When chalcopyrite AgGaSe2 [I-42d] is calculated with r2SCAN+rVV10, harmonic, the upper-to-lower edge frequency ratio of the lowest phonon band gap (r2SCAN, 1 if no gap) is 1.05, the zero-point energy (r2SCAN) is 26.1 meV/atom and the phonon entropy at 298 K calculated with r2SCAN is 163.6 J/(mol K). Experiment gives it a standard entropy of 159.6 J/(mol K) (298 K, EMF).